compound & space group & theory & result \\
\hline
orthorhombic RhPd₁₄Sn & No. 38 & r²SCAN & Rh 4d PDOS per atom integrated over occupied states 8.3; rhodium 4d band centre (filled states only, Fermi level at zero) -2.38 eV; Pd 4d PDOS per atom integrated over occupied states 9.3; palladium 4d band centre (filled states only, Fermi level at zero) -2.57 eV; Sn 5s PDOS per atom integrated over occupied states 1.3; tin 5s band centre (filled states only, Fermi level at zero) -8.32 eV \\
Cs2UOI5 & I4mm & r2SCAN+U & Cs 5p PDOS per atom integrated over occupied states 6.0; band center ε_5p − E_VBM of occupied Cs states -7.48 eV; U 6d PDOS per atom integrated over occupied states 2.3; band center ε_6d − E_VBM of occupied U states -2.98 eV; U 5f PDOS per atom integrated over occupied states 2.7; band center ε_5f − E_VBM of occupied U states -1.04 eV \\
tetragonal Zr₄TiIn₃ & No. 139 & r²SCAN & Zr 4d PDOS per atom integrated over occupied states 3.1; zirconium 4d band centre (filled states only, Fermi level at zero) -1.47 eV; Ti 3d PDOS per atom integrated over occupied states 2.8; titanium 3d band centre (filled states only, Fermi level at zero) -1.15 eV; In 5s PDOS per atom integrated over occupied states 1.1; indium 5s band centre (filled states only, Fermi level at zero) -6.10 eV \\
trigonal AcGeSbO₆ & No. 163 & r²SCAN & Ac 6d PDOS per atom integrated over occupied states 0.9; band center ε_6d − E_VBM of occupied Ac states -2.33 eV; Ac 5f PDOS per atom integrated over occupied states 0.4; band center ε_5f − E_VBM of occupied Ac states -1.77 eV; Ge 4s PDOS per atom integrated over occupied states 0.6; band center ε_4s − E_VBM of occupied Ge states -6.83 eV \\
Tl2CaIrO6 & P21/c & r²SCAN & Tl 6s PDOS per atom integrated over occupied states 1.1; thallium 6s band centre (filled states only, Fermi level at zero) -5.42 eV; Tl 6p PDOS per atom integrated over occupied states 0.7; thallium 6p band centre (filled states only, Fermi level at zero) -4.22 eV; Ir 5d PDOS per atom integrated over occupied states 6.4; iridium 5d band centre (filled states only, Fermi level at zero) -4.17 eV \\
tetragonal ordered BaIrSn₀.₅Si₀.₅ & No. 99 & r2SCAN+rVV10 & Ba 5p PDOS per atom integrated over occupied states 6.0; barium 5p band centre (filled states only, Fermi level at zero) -14.09 eV; Ir 5d PDOS per atom integrated over occupied states 8.2; iridium 5d band centre (filled states only, Fermi level at zero) -3.00 eV; Sn 5s PDOS per atom integrated over occupied states 1.6; tin 5s band centre (filled states only, Fermi level at zero) -7.72 eV \\
orthorhombic Hg₂CdTe₂S & No. 36 & r2SCAN+rVV10 & Te 5p PDOS per atom integrated over occupied states 4.9; band center ε_5p − E_VBM of occupied Te states -2.13 eV; S 3p PDOS per atom integrated over occupied states 5.1; band center ε_3p − E_VBM of occupied S states -2.88 eV \\
hexagonal Y₂RhAl₃ & No. 194 & r²SCAN & Y 4d PDOS per atom integrated over occupied states 2.1; yttrium 4d band centre (filled states only, Fermi level at zero) -2.28 eV; Rh 4d PDOS per atom integrated over occupied states 8.4; rhodium 4d band centre (filled states only, Fermi level at zero) -2.78 eV; Al 3p PDOS per atom integrated over occupied states 2.3; aluminum 3p band centre (filled states only, Fermi level at zero) -3.02 eV \\
cubic TaFeNiAl & No. 216 & r²SCAN & Ta 5d PDOS per atom integrated over occupied states 4.1; tantalum 5d band centre (filled states only, Fermi level at zero) -3.04 eV; Fe 3d PDOS per atom integrated over occupied states 7.0; iron 3d band centre (filled states only, Fermi level at zero) -1.85 eV; Ni 3d PDOS per atom integrated over occupied states 8.7; nickel 3d band centre (filled states only, Fermi level at zero) -2.93 eV \\
triclinic CaMn₄O₈ & No. 2 & r2SCAN+U & Mn 3d PDOS per atom integrated over occupied states 4.9; band center ε_3d − E_VBM of occupied Mn states -4.45 eV; O 2p PDOS per atom integrated over occupied states 5.0; band center ε_2p − E_VBM of occupied O states -3.91 eV \\
Cs3RbAu & Cmcm & r2SCAN+rVV10 & Cs 5p PDOS per atom integrated over occupied states 6.0; cesium 5p band centre (filled states only, Fermi level at zero) -10.87 eV; Rb 4p PDOS per atom integrated over occupied states 6.0; rubidium 4p band centre (filled states only, Fermi level at zero) -13.39 eV; Au 5d PDOS per atom integrated over occupied states 9.9; gold 5d band centre (filled states only, Fermi level at zero) -4.19 eV \\
tetragonal Ba₂MnSi₂O₇ & No. 113 & r2SCAN+U & Ba 5p PDOS per atom integrated over occupied states 5.9; band center ε_5p − E_VBM of occupied Ba states -11.34 eV; Mn 3d PDOS per atom integrated over occupied states 5.2; band center ε_3d − E_VBM of occupied Mn states -2.07 eV; Si 3p PDOS per atom integrated over occupied states 0.9; band center ε_3p − E_VBM of occupied Si states -4.87 eV \\
monoclinic Rb₃CeBr₆ & No. 14 & r2SCAN+U & Rb 4p PDOS per atom integrated over occupied states 6.0; band center ε_4p − E_VBM of occupied Rb states -10.43 eV; Ce 5d PDOS per atom integrated over occupied states 1.6; Ce 4f PDOS per atom integrated over occupied states 1.2; band center ε_4f − E_VBM of occupied Ce states -0.18 eV; Br 4p PDOS per atom integrated over occupied states 5.6 \\
monoclinic SrCoC & No. 14 & r²SCAN & Co 3d PDOS per atom integrated over occupied states 7.9; cobalt 3d band centre (filled states only, Fermi level at zero) -2.15 eV; C 2p PDOS per atom integrated over occupied states 3.6; carbon 2p band centre (filled states only, Fermi level at zero) -3.78 eV \\
orthorhombic PdAu₁₄Sn & No. 38 & r²SCAN & Pd 4d PDOS per atom integrated over occupied states 9.5; palladium 4d band centre (filled states only, Fermi level at zero) -2.56 eV; Au 5d PDOS per atom integrated over occupied states 9.8; gold 5d band centre (filled states only, Fermi level at zero) -4.36 eV; Sn 5s PDOS per atom integrated over occupied states 1.6; tin 5s band centre (filled states only, Fermi level at zero) -7.71 eV \\
orthorhombic LaAg₃Zn₂ & No. 63 & r²SCAN & La 5d PDOS per atom integrated over occupied states 2.4; lanthanum 5d band centre (filled states only, Fermi level at zero) -2.08 eV; La 4f PDOS per atom integrated over occupied states 0.2; lanthanum 4f band centre (filled states only, Fermi level at zero) -1.78 eV; Ag 4d PDOS per atom integrated over occupied states 9.8; silver 4d band centre (filled states only, Fermi level at zero) -5.21 eV \\
monoclinic Fe₃GeC & No. 15 & r²SCAN & C 2p PDOS per atom integrated over occupied states 3.6; carbon 2p band centre (filled states only, Fermi level at zero) -5.52 eV \\
hexagonal Zr₅Si₃Sb & No. 193 & r²SCAN & Zr 4d PDOS per atom integrated over occupied states 3.2; zirconium 4d band centre (filled states only, Fermi level at zero) -2.02 eV; Si 3p PDOS per atom integrated over occupied states 3.0; silicon 3p band centre (filled states only, Fermi level at zero) -2.62 eV; Sb 5s PDOS per atom integrated over occupied states 1.4; antimony 5s band centre (filled states only, Fermi level at zero) -10.52 eV \\
monoclinic Ba₃Pd₃Zn & No. 12 & r²SCAN & Ba 5p PDOS per atom integrated over occupied states 6.0; barium 5p band centre (filled states only, Fermi level at zero) -13.97 eV; Pd 4d PDOS per atom integrated over occupied states 9.7; palladium 4d band centre (filled states only, Fermi level at zero) -2.67 eV; Zn 3d PDOS per atom integrated over occupied states 10; zinc 3d band centre (filled states only, Fermi level at zero) -7.29 eV \\
monoclinic C₁₀H₁₈N₂O₅ & No. 4 & r2SCAN+rVV10 & C 2p PDOS per atom integrated over occupied states 2.6; band center ε_2p − E_VBM of occupied C states -4.56 eV; H 1s PDOS per atom integrated over occupied states 0.6; band center ε_1s − E_VBM of occupied H states -5.17 eV; O 2p PDOS per atom integrated over occupied states 4.7; band center ε_2p − E_VBM of occupied O states -2.93 eV \\
tetragonal CsCaI₂Cl & No. 123 & r2SCAN+rVV10 & Cs 5p PDOS per atom integrated over occupied states 6.0; band center ε_5p − E_VBM of occupied Cs states -7.17 eV; I 5p PDOS per atom integrated over occupied states 5.7; band center ε_5p − E_VBM of occupied I states -1.00 eV; Cl 3p PDOS per atom integrated over occupied states 5.8; band center ε_3p − E_VBM of occupied Cl states -1.97 eV \\
orthorhombic Ba₂YScO₅ & No. 36 & r²SCAN & O 2p PDOS per atom integrated over occupied states 5.2; band center ε_2p − E_VBM of occupied O states -1.26 eV \\
monoclinic Pd₂PtCu₂Au₂ & No. 12 & r²SCAN & Au 5d PDOS per atom integrated over occupied states 9.7; gold 5d band centre (filled states only, Fermi level at zero) -4.43 eV \\
W3MoSe6S2 & P3m1 & r2SCAN+rVV10 & W 5d PDOS per atom integrated over occupied states 5.0; band center ε_5d − E_VBM of occupied W states -3.43 eV; Mo 4d PDOS per atom integrated over occupied states 5.2; band center ε_4d − E_VBM of occupied Mo states -3.03 eV; Se 4p PDOS per atom integrated over occupied states 4.2; band center ε_4p − E_VBM of occupied Se states -3.63 eV \\